First-principles data

Task: estimate the CHGNet 0.3.0 (machine-learned potential) result for vacancy-ordered double perovskite PtCs₂Br₆ (space group Fm3̄m, No. 225).
Answer: unit cell volume (Z = 4) 1293 Å³

Q: What does DFT (r2SCAN) give for TaHfC (space group P3m1, No. 156)?
A: The unit cell volume is 44.67 Å³ and the number of formula units Z is 1.

Task: estimate the rev-vdW-DF2 result for Pt₄TaSe₁₀ (space group C2/m, No. 12).
Answer: unit cell volume (Z = 2) 651.4 Å³

Task: estimate the DFT (LDA) result for Zr₃Hf₆ScN₁₂ (space group P2/m, No. 10).
Answer: unit cell volume 267.7 Å³, number of atoms in the cell 22 and volume per atom 12.17 Å³

Q: What does MACE-MPA-0 (machine-learned potential) give for Ir2CuAl4 (space group R-3m)?
A: The unit cell volume (hexagonal axes) is 312.5 Å³, the number of atoms in the cell is 21 and the volume per atom is 14.88 Å³.

Task: estimate the PET-MAD-S 1.6 (machine-learned potential) result for chalcopyrite GaCuS₂.
Answer: unit cell volume 298.2 Å³ and number of atoms in the cell 16

Task: estimate the rVV10 result for MoSnSSe3 (space group P3m1).
Answer: unit cell volume 138.6 Å³ and number of atoms in the cell 6

Q: What does DFT-PBEsol give for AlN (space group Fm3̄m, No. 225)?
A: The unit cell volume is 66.67 Å³ and the number of formula units Z is 4.